First-principles data

At the DFT (r2SCAN) level, tetragonal TmRh₂Si₂ [No. 139] shows a unscreened plasma energy of free electrons of 4.43 eV, a least unscreened plasma energy over polarisations of 3.83 eV, a lowest plasmon of 17.06 eV, a plasmonic quality −ε1/ε2 at 633 nm of 0.17, a sunlight absorbed by an opaque piece of 42 % and a daylight through a 10 nm film of 28 %. At the DFT (r2SCAN) level, Sn$_{6}$Pd$_{4}$Sr [I$\bar{4}$2m] shows a unscreened plasma energy of free electrons of 3.53 eV, a lowest plasmon of 13.11 eV, a plasmonic quality −ε1/ε2 at 633 nm of 0.30, a sunlight absorbed by an opaque piece of 36 %, a daylight through a 10 nm film of 21 % and a width of hyperbolic range of 0.00 eV. At the DFT (r2SCAN) level, Pd6AuAl [P4/mmm] shows a unscreened plasma energy of free electrons of 5.55 eV, a least unscreened plasma energy over polarisations of 5.49 eV, a plasmonic quality −ε1/ε2 at 633 nm of 0.54, a sunlight absorbed by an opaque piece of 32 %, a daylight through a 10 nm film of 26 % and a width of hyperbolic range of 0.00 eV. At the DFT (r2SCAN) level, Ir2SnGe [Pmmn] shows a unscreened plasma energy of free electrons of 5.60 eV, a least unscreened plasma energy over polarisations of 4.55 eV, a lowest plasmon of 19.65 eV, a plasmonic quality −ε1/ε2 at 633 nm of 0.18, a sunlight absorbed by an opaque piece of 43 % and a daylight through a 10 nm film of 27 %. According to DFT (r2SCAN), D024 Pt$_{3}$Zr has a unscreened plasma energy of free electrons of 2.19 eV, a least unscreened plasma energy over polarisations of 1.98 eV, a lowest plasmon of 12.90 eV, a sunlight absorbed by an opaque piece of 44 %, a daylight through a 10 nm film of 14 % and a width of hyperbolic range of 0.00 eV. At the DFT (r2SCAN) level, GaMn$_{2}$Hf$_{3}$ [P4/mmm] shows a unscreened plasma energy of free electrons of 3.38 eV, a least unscreened plasma energy over polarisations of 2.16 eV, a lowest plasmon of 15.83 eV, a sunlight absorbed by an opaque piece of 48 %, a daylight through a 10 nm film of 16 % and a width of hyperbolic range of 0.00 eV. At the DFT (r2SCAN) level, ZnAgSr [Imm2] shows a unscreened plasma energy of free electrons of 4.31 eV, a least unscreened plasma energy over polarisations of 3.01 eV, a lowest plasmon of 8.99 eV, a plasmonic quality −ε1/ε2 at 633 nm of 0.54, a sunlight absorbed by an opaque piece of 31 % and a daylight through a 10 nm film of 28 %. At the DFT (r2SCAN) level, Ag$_{2}$CuPd [Pmma] shows a unscreened plasma energy of free electrons of 6.84 eV, a least unscreened plasma energy over polarisations of 6.57 eV, a plasmonic quality −ε1/ε2 at 633 nm of 0.66, a sunlight absorbed by an opaque piece of 30 %, a daylight through a 10 nm film of 32 % and a width of hyperbolic range of 0.00 eV. According to r²SCAN+rVV10, MoTa$_{2}$S$_{6}$ [C2/m] has a unscreened plasma energy of free electrons of 1.54 eV, a least unscreened plasma energy over polarisations of 0.87 eV, a lowest plasmon of 21.77 eV, a sunlight absorbed by an opaque piece of 64 %, a daylight through a 10 nm film of 32 % and a width of hyperbolic range of 0.30 eV. According to DFT (r2SCAN), IrRhGe$_{2}$ [P2$_{1}$/m] has a unscreened plasma energy of free electrons of 4.61 eV, a least unscreened plasma energy over polarisations of 2.89 eV, a lowest plasmon of 20.86 eV, a sunlight absorbed by an opaque piece of 51 %, a daylight through a 10 nm film of 27 % and a width of hyperbolic range of 0.24 eV. At the DFT (r2SCAN) level, Ti6AlGe [P-6m2] shows a unscreened plasma energy of free electrons of 2.45 eV, a least unscreened plasma energy over polarisations of 2.14 eV, a lowest plasmon of 16.89 eV, a sunlight absorbed by an opaque piece of 42 %, a daylight through a 10 nm film of 19 % and a width of hyperbolic range of 0.00 eV. At the DFT (r2SCAN) level, SrAu11Sn [C2/m] shows a unscreened plasma energy of free electrons of 4.91 eV, a least unscreened plasma energy over polarisations of 4.35 eV, a plasmonic quality −ε1/ε2 at 633 nm of 0.92, a sunlight absorbed by an opaque piece of 29 %, a daylight through a 10 nm film of 34 % and a width of hyperbolic range of 0.00 eV. At the DFT (r2SCAN) level, Sn$_{3}$AlPt$_{2}$Ca$_{2}$ [Cm] shows a unscreened plasma energy of free electrons of 3.94 eV, a least unscreened plasma energy over polarisations of 3.52 eV, a lowest plasmon of 13.94 eV, a sunlight absorbed by an opaque piece of 45 %, a daylight through a 10 nm film of 24 % and a width of hyperbolic range of 0.00 eV. According to DFT (r2SCAN), Y3Mg2RhPt2Zn [Amm2] has a unscreened plasma energy of free electrons of 3.17 eV, a least unscreened plasma energy over polarisations of 2.71 eV, a lowest plasmon of 12.45 eV, a plasmonic quality −ε1/ε2 at 633 nm of 0.57, a sunlight absorbed by an opaque piece of 39 % and a daylight through a 10 nm film of 38 %. At the DFT (r2SCAN) level, Ti$_{6}$GeC$_{3}$ [P2$_{1}$/m] shows a unscreened plasma energy of free electrons of 2.15 eV, a least unscreened plasma energy over polarisations of 1.51 eV, a lowest plasmon of 20.00 eV, a sunlight absorbed by an opaque piece of 48 %, a daylight through a 10 nm film of 29 % and a width of hyperbolic range of 0.00 eV. At the r²SCAN+rVV10 level, UAsTe [P4/nmm] shows a unscreened plasma energy of free electrons of 3.58 eV, a least unscreened plasma energy over polarisations of 0.62 eV, a lowest plasmon of 16.80 eV, a sunlight absorbed by an opaque piece of 54 %, a daylight through a 10 nm film of 45 % and a width of hyperbolic range of 0.00 eV.